Calculated properties

RbBiS₂ (space group R3̄m) | r2SCAN + spin-orbit coupling (remark: The undoped crystal's own electrons and holes change the coefficient by 10 μV/K or more up to 10¹⁸ per cm³ at 900 K, and the second set's often at heavier doping and lower temperature too. Those values hang on the gap, and on giving electrons and holes the same relaxation time. r2SCAN usually makes a gap too narrow. HSE06 gives these bands a gap of 1.49 eV) | intrinsic thermopower at 900 K with a scattering rate proportional to the density of states: -615 μV K⁻¹
P4̄m2 InGaAs₂(100) [zincblende (110)]/P4₂/mnm RuIn₃(101) interface | r2SCAN+rVV10 | interfacial work of separation: 1.45 J/m2 | shortest interatomic distance across the interface: 2.50 Å | interface dipole potential: 0.351 eV
Ba₄WN₄I₂ (space group P2₁) | r2SCAN+rVV10 | E_above_hull: 0.0 meV atom⁻¹ | cohesive energy (E_coh): 5.04 eV per atom | density ρ: 5.64 g/cc | formation energy with SOC: -1.454 eV per atom
alpha-quartz SiO₂, substitutional Al impurity at the Si site adjacent to a substitutional Zr impurity at the Si site | HSE06 | binding energy E_b (isolated defects minus complex) for (Al(Si)–Zr(Si))⁰ formed from Al(Si)⁰ + Zr(Si)⁰: 0.16 eV | binding energy E_b (isolated defects minus complex) for (Al(Si)–Zr(Si))⁻ formed from Al(Si)⁻ + Zr(Si)⁰: -0.14 eV
ordered Zn₂PbSe₂Te₀.₅S₀.₅ (space group Cm), in the unit cell of Zn₄Hg₂Se₄TeS | PBEsol | lowest q = 0 optical phonon frequency ν_opt (minus sign if imaginary): 24.86 1/cm
Co₅PdPt₆ (space group Cmmm) | r2SCAN | average partial charge on cobalt by Bader partitioning: 0.62 e | average partial charge on palladium by Bader partitioning: -0.02 e | average partial charge on platinum by Bader partitioning: -0.51 e
NaBeBO₃ (space group P1̄) | r2SCAN | energy separation between the two highest valence bands: 0.12 eV
Hf₂TiTe₄ (space group C2/m) | r2SCAN+rVV10 | C11: 122 GPa | C12: 27.4 GPa | C13: 33.0 GPa | C22: 90.8 GPa | C23: 39.4 GPa | C33: 121 GPa
ordered Sr₀.₇₅Ca₀.₂₅Te (space group Cmmm), holes | HSE06 + spin-orbit coupling | 600 K Seebeck coefficient when doped to 1e+18 carriers per cubic centimeter: 546 μV K⁻¹ | 600 K Seebeck coefficient when doped to 1e+19 carriers per cubic centimeter: 350 μV K⁻¹ | 600 K Seebeck coefficient when doped to 1e+20 carriers per cubic centimeter: 167 μV K⁻¹ | 600 K Seebeck coefficient when doped to 1e+21 carriers per cubic centimeter: 52 μV K⁻¹
defect chalcopyrite CdAl₂Te₄, vacant Cd site | r2SCAN+rVV10 with HSE06 band edges | no. of unpaired electrons for defect charge -1: 1 | no. of unpaired electrons for defect charge -2: 0.00
Sc₂Rh₅Sb (space group Pbam) | r2SCAN | CIE L*: 80 | a* value: -2 | b* (CIELAB color): 1 | CIE 1976 a,b chroma: 2
YPt₄CuAl₂ (space group R3̄m) | r2SCAN | computed energy gap including spin-orbit interaction: 0.00 eV
ordered CuS₀.₅Te₀.₅ (space group I4̄2d) | PBEsol | formation energy per atom: -0.1 eV per atom
LaYRh₄Ge₄ (space group P4/mmm) | r2SCAN | zz component of the Rh electric-field-gradient tensor in its principal axis system: -2.54 ×10²¹ V/m² | asymmetry parameter η of the Rh EFG tensor: 0.03
Ni₇GaGe₂ (space group I4/mmm) | r2SCAN | number of electrons in occupied 4s states per Ge atom: 1.5 | E_F-referenced center of mass of the occupied Ge 4s partial DOS: -9.88 eV | number of electrons in occupied 4p states per Ge atom: 3.2 | E_F-referenced center of mass of the occupied Ge 4p partial DOS: -4.28 eV
P4₂/mnm IrO₂(100)/R3̄m RbDyO₂(0001) interface | r2SCAN+rVV10 | shortest interatomic distance across the interface: 2.84 Å | interface dipole potential: 4.80 eV
Sc₅Mg₂Cu₂Ag (space group P4/mbm) | r2SCAN | ε″ (interband, 0.5 eV): 57 | ε″ (interband, 0.75 eV): 42 | ε″ (interband, 1 eV): 28 | ε″ (interband, 1.25 eV): 22 | ε″ (interband, 1.5 eV): 18 | ε″ (interband, 2 eV): 13
BaCo₃V₂O₈(OH)₂ (space group R3̄m) | r2SCAN+U | formation energy per atom: -2.0 eV per atom
Mg₃Cu₄Ge₂ (space group P6̄2m) | r2SCAN | ρλ along the worst axis: 14.3 ×10⁻¹⁶ Ω m²
PdCuZnIn (space group F4̄3m) | r2SCAN | bare Drude plasma energy: 8.80 eV | energy of the lowest-lying plasmon: 12.35 eV | quasi-static Q_LSPR (−ε_1/ε_2) at 633 nm: 4.7 | α_s (opaque sample): 23 % | visible light transmittance of a 10 nm film: 57 % | absorptive part ε_2 of the interband dielectric function averaged from 800 to 2500 nm: 0.83
PrBO3 (space group C2/c) | HSE06 (remark: 4f levels left out) | computed electronic band gap: 6.4 eV
spinel Y₂MgS₄ | r2SCAN | bulk modulus: 67 GPa
CaZr₄N₆ (space group Cmcm) | r2SCAN shifted to the HSE06 gap | refractive index n along [100] at λ = 589 nm: 3.43 | n (E ∥ b, λ = 589 nm): 3.34 | refractive index at 589 nm for light polarized along c: 3.01
AuAlS₂ (space group R3̄m), negative charge carriers (e⁻) | r2SCAN + spin-orbit coupling | peak thermoelectric power factor per relaxation time at 300 K: 8.6 ×10¹⁰ W/(m K² s) | peak thermoelectric power factor per relaxation time at 600 K: 23 ×10¹⁰ W/(m K² s) | peak thermoelectric power factor per relaxation time at 900 K: 41 ×10¹⁰ W/(m K² s)